DFT results

1. FeV(P2O7)2 (P1): r2SCAN+U and HSE06 (remark: signs depend on the cell's orientation) piezoelectric coefficient d21 -0.5 pC/N, piezoelectric coefficient d22 -0.1 pC/N, piezoelectric coefficient d23 0.0 pC/N, piezoelectric coefficient d24 -2.5 pC/N, piezoelectric coefficient d25 0.5 pC/N, piezoelectric coefficient d26 1.3 pC/N
2. Ti3Ni3Ge2Si (Imm2, no. 44): optB88-vdW (remark: doubtful: it includes the strain energy of another functional's geometry) ΔH_f -0.71 eV/atom
3. Zn3In3AsP2Te3 (Cm, no. 8): MACE-MPA-0+D3(BJ) (machine-learned potential) ΔH_f -0.28 eV/atom
4. SbAs (Pnma, no. 62): r2SCAN+rVV10 bulk modulus K 29 GPa
5. C12H14Cl2N4Pd2 (P2_1/c, no. 14): HSE06 calculated E_gap 2.02 eV
6. Rh5Ge3 (Pbam, no. 55), (010)-oriented surface, top layer Rh, then Ge: r2SCAN vacuum work function 4.45 eV
7. PtBi5 (Cm, no. 8): r2SCAN+rVV10 Fermi-level density of states 0.35 per eV per atom
8. TaNi4Pd (F-43m): r2SCAN colour parameter L* 81, a* value 6, CIELAB b* 3, CIE 1976 a,b chroma 6